First-principles data

According to RPBE, NiAl3 (space group Pnma) (remark: on (011)) has a DFT-RPBE potential of zero charge (pzc) of -0.41 V and a double-layer capacitance (RPBE) of 21.2 μF/cm².